Calculated properties

formula; symmetry; case; functional; remark; result
rhombohedral AuNaH2; R-3m; -; PET-MAD-S 1.6 (machine-learned potential); -; min. optical phonon freq. at Γ (imag. as negative) 137.0 1/cm
tetragonal MgNiCo2N; P4/mmm; -; r²SCAN; -; min. optical phonon freq. at Γ (imag. as negative) 170.1 1/cm
In2Ga3N5; R3m; -; PET-OMAD-S (machine-learned potential); -; "min. optical phonon freq. at Γ (imag. as negative) 57.63 1/cm; Tr(κL)/3 at 300 K 49.72 W/mK; in-plane (⊥ c) lattice thermal conductivity at 300 K 60.52 W/mK; average lattice thermal conductivity of the isotopically pure crystal at 300 K 52.60 W/mK"
monoclinic RhTeS2; C2/m; +2.4% biaxial strain in the (001) plane, other dimensions held; r²SCAN; -; min. optical phonon freq. at Γ (imag. as negative) 22.06 1/cm
rhombohedral NbY6O12; R-3; -; r²SCAN; -; min. optical phonon freq. at Γ (imag. as negative) 121.6 1/cm
Mg5InSi; P4/mmm; -; GGA-PBEsol; -; "min. optical phonon freq. at Γ (imag. as negative) 96.23 1/cm; ρph(300 K) in the ab plane 11.06 micro-ohm cm; phonon contribution to the c-axis resistivity at 300 K 12.25 micro-ohm cm; electron-phonon coupling parameter 0.401; electron MFP at 300 K 12.05 nm"
TaNbCo3Cu; R3m; +1.5% biaxial strain in the (0001) plane; r²SCAN; -; min. optical phonon freq. at Γ (imag. as negative) -80.28 1/cm
Sc2SnSe5; P-1; -; PET-OMAD-S+D3(BJ) (machine-learned potential); -; min. optical phonon freq. at Γ (imag. as negative) -31.27 1/cm
rhombohedral PtTe; R-3m; -; HSE06+D3(BJ); -; min. optical phonon freq. at Γ (imag. as negative) 98.84 1/cm
orthorhombic SrN6; Fddd; -; GGA-PBEsol; -; min. optical phonon freq. at Γ (imag. as negative) 57.58 1/cm
trigonal Mn2ZrO6; P-31m; at 5 GPa; r²SCAN; not the ground state; min. optical phonon freq. at Γ (imag. as negative) 206.2 1/cm
Na2HgSiS4; I-42m; -; MACE-MPA-0 (machine-learned potential); -; min. optical phonon freq. at Γ (imag. as negative) 45.99 1/cm
trigonal ZnHg5S2Te4; P3m1; -; GGA-PBEsol; -; min. optical phonon freq. at Γ (imag. as negative) 13.49 1/cm
rhombohedral IrLuF6; R-3; -; PET-OMat-S (machine-learned potential); -; min. optical phonon freq. at Γ (imag. as negative) 74.77 1/cm
cubic SnZnRhIr; F-43m; -; GGA-PBEsol; -; min. optical phonon freq. at Γ (imag. as negative) 130.6 1/cm
Cd3Zn4S6Se; R3m; -; PET-MAD-S 1.6 (machine-learned potential); -; min. optical phonon freq. at Γ (imag. as negative) 25.51 1/cm